First-principles data

Crystal	Space group	Theory	Cell volume [Å³]	Number of formula units Z	Volume per atom [Å³]
cubic CdTe	Pa-3	r2SCAN+rVV10	502.9	8	31.43